With HSE06, we obtain for MgPbS2 (R-3m) a conventional cell volume (hexagonal axes, Z = 3) of 263.4 Å³.

Calculations on tetragonal La₅AuTe₄ (I4/m) with r²SCAN+rVV10 yield a conventional cell volume of 661.0 Å³ and a number of atoms in the cell of 20.

Calculations on tetragonal Cs₂NiSb₂ (I4/mmm) with r2SCAN yield a conventional cell volume (40 atoms) of 1802 Å³ and a volume per atom of 45.04 Å³.

Calculations on monoclinic Al₂GaP₃ (Cm) with PBE yield a conventional cell volume of 505.4 Å³ and a number of formula units Z of 4.

Calculations on tetragonal YCrSi (P4/nmm) with HSE06 (remark: not the ground state; doubtful) yield a conventional cell volume of 106.6 Å³ and a number of formula units Z of 2.

With vdW-DF-cx, we obtain for monoclinic Y₂O₃ (P2₁/m) a conventional cell volume of 272.0 Å³ and a number of formula units Z of 4.

With r²SCAN+D4, we obtain for PBr4Cl5 (P1) a conventional cell volume of 651.4 Å³, a number of formula units Z of 2 and a volume per atom of 32.57 Å³.

Calculations on tetragonal TaVP₂ (P4/mmm) with PET-OMat-S (machine-learned potential) (remark: not the ground state) yield a conventional cell volume (Z = 1) of 62.25 Å³ and a volume per atom of 15.56 Å³.

With r2SCAN, we obtain for rhombohedral Al₄PSb₃ (R3m) a conventional cell volume (hexagonal axes) of 650.2 Å³, a number of formula units Z of 3 and a volume per atom of 27.09 Å³.

Calculations on orthorhombic BaAl₄O₇ (Pnma) with r2SCAN yield a conventional cell volume (48 atoms) of 648.0 Å³.

Calculations on hexagonal MnTa₃S₆ (P6₃22) with r2SCAN yield a conventional cell volume of 366.6 Å³, a number of formula units Z of 2 and a volume per atom of 18.33 Å³.

Calculations on Ga2Al3As3Sb2 (Imm2) with r2SCAN yield a conventional cell volume of 506.1 Å³ and a number of formula units Z of 2.

Calculations on tetragonal Rb₃Ca₂Br₂Cl₅ (I4/mmm) with r²SCAN+rVV10 yield a conventional cell volume of 779.8 Å³ and a number of atoms in the cell of 24.

With r2SCAN, we obtain for orthorhombic Ca₂GeP₂ (Cmc2₁) a conventional cell volume of 449.8 Å³ and a number of atoms in the cell of 20.

With PBE, we obtain for monoclinic LaSbTe₃ (P2₁/m) a conventional cell volume (10 atoms) of 335.3 Å³.

Calculations on monoclinic H₄SnN₂F₂ (C2/m) with r²SCAN+D3(BJ) yield a conventional cell volume (Z = 2) of 164.7 Å³ and a volume per atom of 9.151 Å³.

Calculations on monoclinic PbLu₆Y₅O₁₈ (Pm) with r2SCAN yield a conventional cell volume (60 atoms) of 877.8 Å³.

Calculations on orthorhombic TiRh₃In₂ (Cmmm) with PBEsol yield a conventional cell volume (24 atoms) of 375.8 Å³ and a volume per atom of 15.66 Å³.

With PBEsol, we obtain for orthorhombic Zr₃TaTc₄C₄ (Pma2) a conventional cell volume (Z = 2) of 310.6 Å³.

Calculations on orthorhombic InGa₂Al₂P₅ (C222) with PBEsol (remark: doubtful: it relaxed to a cell whose proportions differ from the given one's by over 8%) yield a conventional cell volume of 848.4 Å³ and a number of formula units Z of 4.

With HSE06, we obtain for orthorhombic SrLa₄ON₄ (Immm) a conventional cell volume of 367.0 Å³, a number of atoms in the cell of 20 and a volume per atom of 18.35 Å³.

With PBEsol, we obtain for tetragonal Hf₂Zr₈CuAu (I4/mmm) a conventional cell volume of 498.4 Å³ and a number of formula units Z of 2.

Calculations on monoclinic Co₂WMoO₈ (P2) with SevenNet-l3i5 (machine-learned potential) yield a conventional cell volume of 136.9 Å³, a number of formula units Z of 1 and a volume per atom of 11.41 Å³.

Calculations on monoclinic Co₅Cu (P2/m) with MEAM (force field) yield a conventional cell volume (Z = 1) of 67.64 Å³.

Calculations on orthorhombic NiGeS₃ (Amm2) with r²SCAN+rVV10 yield a conventional cell volume (Z = 2) of 249.4 Å³ and a volume per atom of 24.94 Å³.

Calculations on YCu2Al3 (P6/mmm) with r2SCAN yield a conventional cell volume of 98.54 Å³ and a number of atoms in the cell of 6.

Calculations on triclinic NbSeSBr₂ (P1̄) with PET-OMat-S+D3(BJ) (machine-learned potential) yield a conventional cell volume (10 atoms) of 246.0 Å³.

With r2SCAN, we obtain for rhombohedral Gd₅Fe₂B₆ (R3̄m) a conventional cell volume (hexagonal axes) of 610.4 Å³ and a number of formula units Z of 3.

With r²SCAN+rVV10, we obtain for Ag2IBr (P3m1) a conventional cell volume of 128.5 Å³, a number of formula units Z of 1 and a volume per atom of 32.13 Å³.

With PBE+D3(BJ), we obtain for hexagonal Mo₃TaS₈ (P6̄m2) a conventional cell volume (12 atoms) of 211.5 Å³ and a volume per atom of 17.63 Å³.

With vdW-DF-cx, we obtain for CdHgZn2Se4 (P-42m) a conventional cell volume of 209.2 Å³ and a number of atoms in the cell of 8.

With PBEsol, we obtain for cubic RuCuZn₂ (Fm3̄m) a conventional cell volume of 204.6 Å³ and a number of atoms in the cell of 16.